Computed values

With r²SCAN+rVV10, we obtain for pseudo-hollandite TlCr₅Se₈ a volume of the conventional unit cell (28 atoms) of 595.8 Å³.
Calculations on In₂AlGaB₂Sb₆ [P1] with PET-OMat-S (machine-learned potential) yield a volume of the conventional unit cell (12 atoms) of 330.6 Å³ and a volume per atom of 27.55 Å³.
Calculations on fluorite-type SnO₂ with DFT (PBEsol) yield a volume of the conventional unit cell (12 atoms) of 131.4 Å³.
Calculations on Lu₂In₃Sn₃ [Pmm2] with DFT (PBE) yield a volume of the conventional unit cell (Z = 1) of 200.8 Å³.
With HSE06 hybrid DFT, we obtain for MoIrGe [Imma] a volume of the conventional unit cell (12 atoms) of 175.9 Å³ and a volume per atom of 14.66 Å³.
With HSE06 hybrid DFT, we obtain for WPt₂Cd [P4/mmm] a volume of the conventional unit cell of 64.33 Å³ and a number of atoms in the cell of 4.
Calculations on ZrGeO4 [P21/c] with MACE-MPA-0+D3(BJ) (machine-learned potential) yield a volume of the conventional unit cell of 134.9 Å³ and a number of formula units Z of 2.
With r2SCAN meta-GGA, we obtain for LaRuSbO₆ [P312] a volume of the conventional unit cell (9 atoms) of 124.9 Å³.
With r2SCAN meta-GGA, we obtain for perovskite KMgF3 [Pm-3m] a volume of the conventional unit cell of 63.10 Å³, a number of atoms in the cell of 5 and a volume per atom of 12.62 Å³.
Calculations on NbTaC2 [P4/mmm] with DFT (PBEsol) yield a volume of the conventional unit cell (4 atoms) of 43.85 Å³ and a volume per atom of 10.96 Å³.
Calculations on HfFe₂In [P4/mmm] with MS0 (remark: doubtful) yield a volume of the conventional unit cell of 64.03 Å³ and a number of atoms in the cell of 4.
Calculations on MgCd₃Se₄ [P4̄3m] with r²SCAN+rVV10 yield a volume of the conventional unit cell (8 atoms) of 222.1 Å³.